[DFT-PBEsol] Ce2PdPt5Al4 [Cmmm]: conventional cell volume (24 atoms) = 419.7 Å³
[rVV10] tantalum tin sulfide (TaSnS4) [No. 12]: unit cell volume = 544.3 Å³, number of formula units Z = 4
[DFT-r2SCAN] SrGaTaO5 [C2/c]: volume of the conventional unit cell = 439.3 Å³, number of atoms in the cell = 32
[r2SCAN+D3(BJ)-ATM] ZnCd3S2Se2 [No. 160]: unit cell volume (hexagonal axes, 24 atoms) = 605.3 Å³, volume per atom = 25.22 Å³